Crystal	Symmetry	System	Functional	Result
Na$_{2}$ThPa$_{2}$Te$_{6}$	C2/m	-	r2SCAN+rVV10	average Na Bader charge 0.85 e; average Th Bader charge 1.91 e; average Pa Bader charge 1.77 e; average Te Bader charge -1.19 e
Sc$_{6}$TeO$_{12}$	R-3	-	GW (G0W0@r2SCAN)	theoretical band-gap energy 5.99 eV
monoclinic GeAs	C2/m	at 300 K	r2SCAN+rVV10	single-grain lattice thermal conductivity κ$_{l}$ (a axis, 100 nm grain) 2.2 W/(m K); grain-interior phonon thermal conductivity parallel to b at 100 nm grain size 14 W/(m K); phonon thermal conductivity in the c direction inside one 100 nm grain 2.9 W/(m K)
CsAuTe	Pmma	-	r2SCAN+rVV10	max. phonon frequency 205 cm-1; highest zone-center longitudinal optical phonon frequency 205 cm-1; average phonon wavenumber 75 cm-1; Debye temperature θ$_{D}$ from the average phonon frequency 143 K; width of the widest forbidden frequency range between phonon bands 26 cm-1; ZPE 13.9 meV/atom